Calculated properties

1. P4<sub>1</sub>2<sub>1</sub>2 SiO<sub>2</sub>(001) on a Fm-3m TaN(100) substrate: r2SCAN+rVV10 (remark: this method missed its lab check) out-of-plane electronic dielectric constant of the film 2.25
2. P4<sub>2</sub>/nmc HfO<sub>2</sub>(001) (distorted by relaxation) on a Fm-3m TaC(100) substrate: r2SCAN+rVV10 (remark: this method missed its lab check) out-of-plane electronic dielectric constant of the film 4.61
3. P2<sub>1</sub>/c La<sub>2</sub>Si<sub>2</sub>O<sub>7</sub>(011) on a Fm-3m NiSi<sub>2</sub>(110) substrate: r2SCAN+rVV10 (remark: this method missed its lab check) out-of-plane electronic dielectric constant of the film 3.26